compound & space group & method & result \\
\hline
C2Mn10N3 & I4_1md & r²SCAN+rVV10 & cell volume V (Z = 4) 653.4 Å³ \\
AgMg2AlTe4 & I-4 & r²SCAN+rVV10 & cell volume V 509.0 Å³; number of formula units Z 2; volume per atom 31.81 Å³ \\
CoNaS2 & P-1 & r2SCAN & cell volume V (8 atoms) 163.9 Å³ \\
B2InNiO6 & P-1 & r²SCAN+U & cell volume V (Z = 1) 94.10 Å³ \\
Bi2Cr3O12 & C2/c & r²SCAN+rVV10 & cell volume V 896.9 Å³; number of atoms in the cell 68 \\
Cl6LiRbSe & P312 & r²SCAN+rVV10 & cell volume V 256.9 Å³; number of atoms in the cell 9 \\
PdSi2Ti & P2_1/m & PBEsol & cell volume V 117.9 Å³; number of formula units Z 2 \\
SeTeZr & C2/m & r²SCAN+rVV10 & cell volume V (Z = 4) 344.1 Å³ \\